Simulation summary

Calculations on Pt1 Ru5 (space group P-6m2) with r2SCAN+rVV10 yield a cell volume V of 82.17 Å³ and a number of atoms in the cell of 6.
Calculations on VMnFe4 (space group P63mc) with SevenNet-0 (machine-learned potential) yield a unit cell volume of 140.7 Å³ and a number of atoms in the cell of 12.